Q: What does DFT-LDA give for ZrVO4 (P-3m1)?
A: The volume of the unit cell (Z = 1) is 71.38 Å³.

Task: estimate the optB88-vdW result for dhcp La (P63/mmc).
Answer: volume of the unit cell 143.4 Å³, number of atoms in the cell 4 and volume per atom 35.86 Å³

Task: estimate the r2SCAN+rVV10 result for Sn2Ge2SeTe3 (Pm).
Answer: unit cell volume 233.2 Å³ and number of formula units Z 1

Q: What does r2SCAN+SOC give for K2AgSbO4 (I-4)?
A: The cell volume V is 291.2 Å³ and the number of atoms in the cell is 16.